Calculated properties

| crystal | space group | case | functional | remark | result |
|---|---|---|---|---|---|
| NiMnP2O7 | C2 | - | r2SCAN+U | - | C46 0.6 GPa |
| Cs4Mg3F10 | I4/mmm | - | r2SCAN+rVV10 | - | volumetric mass density 4.88 g/cc; cohesive energy 4.50 eV/atom |
| CaLa3O4Se3(100) surface | Amm2, #38 | top layer CaO, then Se and, on the other side, top layer Se, then LaO | r²SCAN | - | mean specific surface energy 0.67 J m⁻²; average of the principal surface stresses (mean of both faces, tension positive) 0.6 N/m |
| Nb9Te2S3 | P21/m, #11 | - | r²SCAN | - | mean Bader effective charge QB of Nb 0.59 e; mean Bader effective charge QB of Te -0.70 e; mean Bader effective charge QB of S -1.30 e |
| Ca8CuIn2 | C2/m, #12 | - | r²SCAN | - | mean Ca Bader volume 19.4 Å^3; mean Cu Bader volume 64.9 Å^3; mean In Bader volume 67.8 Å^3 |
| (H3O)2H2P2O6 | Pccn, #56 | - | r2SCAN+rVV10 | - | principal EFG component Vzz at the P site 2.65 ×10²¹ V/m²; EFG asymmetry (P) 0.16 |
| Ni2Sn5 | C2/c, #15 | - | r²SCAN | - | principal EFG component Vzz at the Ni site 0.91 ×10²¹ V/m²; EFG asymmetry (Ni) 0.25; Ni quadrupolar coupling magnitude 3.58 MHz; max. NQR freq. (Ni) 1.81 MHz |
| Ca6Bi2ON | Fm-3m, #225 | - | r²SCAN | - | occupation n_2p per N atom 4.9; nitrogen 2p band centre (filled states only, Fermi level at zero) -3.56 eV |
| Cs2Pu(PO4)2 | P-3m1 | - | r²SCAN | - | average electron effective mass 24.00 m₀ |
| CsGdCr2O8 | P-3m1, #164 | - | r²SCAN | - | occupation n_3d per Cr atom 3.9; Cr 3d-band center vs. VBM (occupied states) -3.43 eV; occupation n_2p per O atom 4.7; O 2p-band center vs. VBM (occupied states) -1.82 eV |
| L12 Cu3Al | Pm-3m | - | WC | - | mean atomic volume 12.0 Å^3/atom |
| YScIn2N4 | P4/mmm, #123 | - | r²SCAN | without LO-TO splitting | highest phonon wavenumber at q = 0 (without LO–TO splitting) 512 1/cm |